## orthorhombic Sn₇Ag₅Ba (space group #44)
r2SCAN meta-GGA results
states at Fermi level with spin-orbit coupling: 0.33 per eV per atom

## monoclinic IrSc₃C₄ (space group #12)
r2SCAN meta-GGA results
states at Fermi level with spin-orbit coupling: 0.17 per eV per atom
cohesive energy with spin-orbit coupling: 6.73 eV/atom

## tetragonal NiHf₂ (space group #140)
r2SCAN meta-GGA results
states at Fermi level with spin-orbit coupling: 0.59 per eV per atom
cohesive energy with spin-orbit coupling: 5.86 eV/atom

## rhombohedral NpAg₃Cl₈ (space group #166)
r2SCAN+rVV10 results
states at Fermi level with spin-orbit coupling: 0.67 per eV per atom

## SrAu3Al3 (space group Pmmn)
r2SCAN meta-GGA results
states at Fermi level with spin-orbit coupling: 0.30 per eV per atom

## hexagonal SnTiCu₂ (space group #194)
r2SCAN meta-GGA results
states at Fermi level with spin-orbit coupling: 0.32 per eV per atom

## tetragonal Rh₂RuTa₃ (space group #123)
r2SCAN meta-GGA results
states at Fermi level with spin-orbit coupling: 0.90 per eV per atom
cohesive energy with spin-orbit coupling: 6.95 eV/atom

## K2LiEuI6 (space group Fm-3m)
r2SCAN+rVV10 results
states at Fermi level with spin-orbit coupling: 0.67 per eV per atom